## PdSi3P2 [P1]
DFT (r2SCAN) results
hole mass (at 18° from [101]): 0.17 m_e
hole mass (at 20° from [1−10]): 0.48 m_e
hole mass (at 16° from [11−1]): 0.86 m_e

## half-Heusler DyNiBi, T/K = 300
DFT (r2SCAN) results
lattice thermal conductivity: 10 W/(m K)
isotopically pure lattice thermal conductivity: 11 W/(m K)
lattice thermal conductivity in 100 nm grains: 7.0 W/(m K)
lattice thermal diffusivity: 5.8 mm²/s
isochoric heat capacity: 1.81 MJ/(m³ K)
heat capacity weighted anharmonic linewidth percent of frequency: 0.75

## K2AgIrCl6 [P-3m1], +1% uniaxial strain along [1-100]
Hartree-Fock results
energy relative to the unstrained cell: 0.078 meV/atom
uniaxial stress, positive in tension: 0.089 GPa

## LaCu4In [F-43m], Y on the La site, doped with 12.5% yttrium
sX-LDA results
calculated gap between filled and empty levels: 0.000 eV

## K3Bi3SnS8 [R-3m]
r2SCAN+rVV10 results
nearest neighbours (Sn–S): 2.60 Å
nearest neighbours (Bi–S): 2.82 Å
nearest neighbours (K–S): 3.16 Å

## Sr24TcSi7O8 [Pm]
r2SCAN+rVV10 results
formation energy: -1.41 eV/atom

## ordered Ba2Si0.5Ge0.5O2Se2 [Pm]
MACE-MPA-0 (machine-learned potential) results
remark: without LO-TO splitting
highest zone-center phonon frequency: 862 cm-1

## CsAg2TiCl8 [P-1]
r2SCAN+rVV10 results
energy above hull: 64 meV/atom
cohesive energy: 3.31 eV/atom
density: 3.49 g/cm³

## AgGa2AsSe2 [I-4m2], electrons
r2SCAN + SOC results
remark: The undoped crystal's own electrons and holes change the coefficient by 10 μV/K or more up to 10¹⁸ per cm³ at 600 K and up to 10¹⁸ at 900 K, and the second set's often at heavier doping and lower temperature too. Those values hang on the gap, and on giving electrons and holes the same relaxation time. r2SCAN usually makes a gap too narrow. HSE06 gives these bands a gap of 0.84 eV
highest power factor over relaxation time (300 K): 1.0 ×10¹⁰ W/(m K² s)
highest power factor over relaxation time (600 K): 2.8 ×10¹⁰ W/(m K² s)
highest power factor over relaxation time (900 K): 7.7 ×10¹⁰ W/(m K² s)

## Bi2Cu2O2TeS [P4mm]
DFT (r2SCAN) results
gap slope with pressure: 43.3 meV/GPa
calculated gap slope with log volume: -3.40 eV
calculated least direct gap slope with log volume: -3.83 eV
hydrostatic bulk modulus: 78.5 GPa

## CdZnSeTe [R3m]
PBEsol0 results
calculated smallest direct gap: 1.430 eV

## TaNi2B2 [I4/mmm]
SevenNet-l3i5 (machine-learned potential) results
remark: without LO-TO splitting
highest zone-center phonon frequency: 815 cm-1

## LiCaPd [Pnma]
DFT (r2SCAN) results
bulk modulus: 42 GPa

## InGaAl3As5 [Imm2], on the lattice of InGaAl3P5
DD-r2SCANH results
calculated smallest direct gap: 2.136 eV

## Nb4ZnGe [P4/mcc]
DFT (r2SCAN) results
electrons per atom (filled shells, Nb 4d): 4.3
band centre from the Fermi level (filled shells, Nb 4d): -1.97 eV
electrons per atom (filled shells, Zn 3d): 9.9
band centre from the Fermi level (filled shells, Zn 3d): -7.30 eV
electrons per atom (filled shells, Ge 4s): 1.2
band centre from the Fermi level (filled shells, Ge 4s): -9.66 eV

## LaPd4Bi [F-43m]
DFT (r2SCAN) results
absorption of a small sphere in water (400 to 700 nm): 14 μm²/μm³
absorption of a small sphere in water (700 to 1350 nm): 5.2 μm²/μm³

## Ta2NiB3 [Fmmm]
DFT (r2SCAN) results
plasma frequency: 3.25 eV
rms Fermi velocity: 5.21 ×10⁵ m/s
resistivity times mean free path: 25.3 ×10⁻¹⁶ Ω m²
lowest plasma frequency: 2.94 eV
highest plasma frequency: 3.63 eV
resistivity times mean free path along best axis: 21.3 ×10⁻¹⁶ Ω m²

## Li2CeO3 [Cmmm]
DFT (r2SCAN) results
mean Bader charge (Li): 0.90 e
mean Bader charge (Ce): 2.31 e
mean Bader charge (O): -1.37 e

## Y8PtSe3S4 [R-3m]
DFT (r2SCAN) results
states at Fermi level with spin-orbit coupling: 0.31 per eV per atom

## Ba2CaTe3 [P-3m1]
r2SCAN+rVV10 shifted to the HSE06 gap results
refractive index at long wavelengths: 2.37
electronic permittivity: 5.62
refractive index at 589 nm: 2.58
birefringence at long wavelengths: 0.013
birefringence at 589 nm: 0.023
onset of direct absorption at 1 per μm: 2.83 eV

## ordered Ba0.75Sr0.25Br2 [I4/mmm]
r2SCAN+rVV10 results
mean electron effective mass: 0.71 m_e

## Zr2Si(001) on monoclinic ZrO2(11-1)
r2SCAN+rVV10 results
shortest distance across: 2.02 Å
interface dipole: 0.492 eV

## La3NiPt2Zn3 [P-62m]
DFT (r2SCAN) results
quadrupole coupling size (Zn): 9.62 MHz
highest NQR line (Zn): 2.88 MHz

## VRhIr2 [Ama2]
DFT (r2SCAN) results
permittivity at 633 nm (ε1): 12
permittivity at 633 nm (ε2): 58

## Fe2Pt3Mn [C2/m]
DFT (r2SCAN) results
remark: not the ground state
lowest optical phonon at the zone centre (negative if imaginary): -144.5 cm⁻¹

## a-HfO2-Nb2O5-WO3-ZrO2 (molar ratio 35.4:14.3:26.3:24)
r2SCAN+rVV10 results
remark: a learned potential made the glass; the cells have voids; this method failed its lab check; its conductivities tend to be low
Allen-Feldman thermal conductivity (600 K): 0.771 W/(m K)

## V2Te3 [C2/m]
r2SCAN+rVV10 results
formation energy: -0.56 eV/atom

## Ag3ReCl2F6 [C2/m]
DFT (r2SCAN) results
electron density of states mass: 5.9 m_e
effective density of conduction states at 300 K: 3.6e+20 per cm³
distance to the next conduction band of its spin: 0.89 eV
hole mass: 3.7 m_e
hole density of states mass: 4.7 m_e
effective density of valence states at 300 K: 2.5e+20 per cm³

## BeIn2Se4 [I-4]
hybrid DFT (HSE06) results
calculated band gap: 2.20 eV

## ordered Ta0.5Nb0.5VO5 [Amm2]
DFT-PBEsol results
lowest optical phonon at the zone centre (negative if imaginary): -79.55 cm⁻¹
mean electronic relative permittivity: 5.400
long-wavelength refractive index (mean over directions): 2.324

## Mg4ZnSe5 [R3m]
r2SCAN+rVV10 results
calculated least direct gap: 2.54 eV

## Sr2RuAuZn6 [C2/m]
BEEF-vdW results
density of states within about 0.2 eV of the Fermi level: 0.410 states/eV per atom